First-principles data

- Ga$_2$BaGeS$_6$ (C2/c, monoclinic): r2SCAN+rVV10 occupied Ge 4s band center relative to the valence band maximum -9.95 eV, occupation n_4p per Ge atom 2.2, occupation n_3p per S atom 4.7, occupied S 3p band center relative to the valence band maximum -2.13 eV
- Ac$_2$Tl$_3$SbTe$_6$ (C2/m, monoclinic): r2SCAN+rVV10 occupied Te 5p band center relative to the valence band maximum -1.95 eV
- PuNa2KCl6 (#146): r2SCAN+U occupied Cl 3p band center relative to the valence band maximum -2.59 eV
- Na2Ag2PuSe4 (C2/m): DFT (r2SCAN) occupied Se 4p band center relative to the valence band maximum -2.29 eV
- Fe2SnI8 (C2/m): r2SCAN+U+rVV10 occupied I 5p band center relative to the valence band maximum -1.87 eV
- Na2SrThTe4 (P2/m): r2SCAN+rVV10 occupied Te 5p band center relative to the valence band maximum -1.35 eV
- AuBiNa$_2$Cl$_6$ (P1, triclinic): r2SCAN+rVV10 occupied Cl 3p band center relative to the valence band maximum -2.35 eV
- ScCuRb2Br6 (#225): r2SCAN+rVV10 occupied Br 4p band center relative to the valence band maximum -3.05 eV
- Tl3MnIn3Cl8 (R-3m): r2SCAN+U+rVV10 occupied In 5s band center relative to the valence band maximum -2.31 eV, occupation n_5p per In atom 0.8, occupation n_3p per Cl atom 5.5, occupied Cl 3p band center relative to the valence band maximum -3.00 eV
- ULi$_2$Cs$_2$S$_4$ (C2/m, monoclinic): r2SCAN+rVV10 occupied S 3p band center relative to the valence band maximum -2.86 eV
- Pu$_2$RbCl$_7$ (Cmmm, orthorhombic): r2SCAN+U occupied Cl 3p band center relative to the valence band maximum -2.62 eV
- Lu$_2$GeI$_2$ (R$\bar{3}$m, rhombohedral): r2SCAN+rVV10 occupied Ge 4p band center relative to the valence band maximum -1.47 eV, occupation n_5p per I atom 5.2, occupied I 5p band center relative to the valence band maximum -3.69 eV
- GeNb2Se4 (P21/c): r2SCAN+rVV10 occupied Se 4p band center relative to the valence band maximum -3.69 eV
- NbKCsSe$_2$S (C2/m, monoclinic): r2SCAN+rVV10 occupied Se 4p band center relative to the valence band maximum -2.32 eV, occupation n_3p per S atom 4.6, occupied S 3p band center relative to the valence band maximum -3.54 eV
- Sn$_2$HgI$_4$ (R$\bar{3}$m, rhombohedral): r2SCAN+rVV10 occupied I 5p band center relative to the valence band maximum -2.52 eV
- Cm$_2$BrCl$_5$ (Pm, monoclinic): r2SCAN+rVV10 occupied Cl 3p band center relative to the valence band maximum -1.86 eV
- Cs2LiPbBr5 (Cmc21): r2SCAN+rVV10 occupied Br 4p band center relative to the valence band maximum -1.18 eV
- CsLiTlSb (R3m): r2SCAN+rVV10 occupied Sb 5s band center relative to the valence band maximum -8.61 eV, occupation n_5p per Sb atom 4.1, occupied Sb 5p band center relative to the valence band maximum -1.64 eV
- PbKAs (P6$_3$mc, hexagonal): r2SCAN+rVV10 occupied As 4s band center relative to the valence band maximum -10.19 eV, occupation n_4p per As atom 3.8, occupied As 4p band center relative to the valence band maximum -2.06 eV